Calculated properties

orthorhombic Mo5WTa2 (space group Fmmm) by TM → unit cell volume (32 atoms) 515.7 Å³
tetragonal AlGaP2 (space group P-4m2) by GFN1-xTB (tight binding) → unit cell volume 87.68 Å³, number of atoms in the cell 4
monoclinic Zn5MnZr2Hf4 (space group Cm) by PBEsol → unit cell volume (Z = 2) 411.1 Å³, volume per atom 17.13 Å³
PdAuZn (space group Cm) by r2SCAN → unit cell volume 183.6 Å³, number of atoms in the cell 12, volume per atom 15.30 Å³
hexagonal Ni2CoPdGe2 (space group P-6m2) by PBEsol → unit cell volume 73.92 Å³, number of atoms in the cell 6
monoclinic AlZnMg3 (space group C2/m) by r2SCAN+D3(BJ) → unit cell volume 388.3 Å³, number of atoms in the cell 20
trigonal HgAsN (space group P3m1) by LDA → unit cell volume 48.83 Å³, number of atoms in the cell 3
tetragonal Ti3Pb2CaO9 (space group P4mm) by MACE-MPA-0+D3(BJ) (machine-learned potential) → unit cell volume (Z = 1) 186.0 Å³
rhombohedral Ba4K2O5 (space group R-3m) by r2SCAN+rVV10 → unit cell volume (hexagonal axes, Z = 3) 678.1 Å³, volume per atom 20.55 Å³
monoclinic SrS2C2N2 (space group C2/c) by r2SCAN → unit cell volume (Z = 4) 538.2 Å³
NaCl-type YS by r2SCAN+rVV10 → unit cell volume 167.2 Å³, number of atoms in the cell 8
orthorhombic Ni10LaCa (space group Pmmm) by r2SCAN → unit cell volume (12 atoms) 164.3 Å³, volume per atom 13.69 Å³
Ba2LaAsO6 (space group C2/m) by PBEsol → unit cell volume 292.9 Å³, number of atoms in the cell 20
tetragonal AlGa3N2As2 (space group P-4m2) by PBEsol → unit cell volume 127.0 Å³, number of formula units Z 1, volume per atom 15.88 Å³
orthorhombic VTl3O4 (space group Imm2) by PET-OMAD-S (machine-learned potential) → unit cell volume 306.2 Å³, number of atoms in the cell 16
IrPdSi2 (space group P21/m) by PBEsol → unit cell volume (Z = 2) 115.3 Å³